KBaYWO6 (space group F-43m), temperature: 300 by Boltzmann equation in r2SCAN -> average lattice thermal conductivity at 300 K from the Boltzmann transport equation with r2SCAN 3.65 W/(m K), lattice contribution to the thermal conductivity along the least conducting axis at 300 K, calculated by solving the BTE with the r²SCAN functional 3.65 W/(m K), κL anisotropy (max/min) at 300 K from the r²SCAN phonon BTE 1.00, average relative linewidth ⟨Γ/ω⟩ at 300 K from the r2SCAN phonon Boltzmann equation 2.90 %, wave-like tunneling fraction of the lattice thermal conductivity at 300 K from the Boltzmann transport equation with r2SCAN 11.31 %
MgBeSn2P4 (space group I-4, No. 82) by Boltzmann equation in r2SCAN -> average lattice thermal conductivity at 300 K from the Boltzmann transport equation with r2SCAN 20.65 W/(m K), lattice contribution to the thermal conductivity along the least conducting axis at 300 K, calculated by solving the BTE with the r²SCAN functional 20.09 W/(m K), κL anisotropy (max/min) at 300 K from the r²SCAN phonon BTE 1.04, average relative linewidth ⟨Γ/ω⟩ at 300 K from the r2SCAN phonon Boltzmann equation 0.47 %, wave-like tunneling fraction of the lattice thermal conductivity at 300 K from the Boltzmann transport equation with r2SCAN 0.26 %